r2SCAN+rVV10 gives orthorhombic Rb3Se2Te2V in Fmm2 an E(VB) − E(VB−1) of 0.08 eV.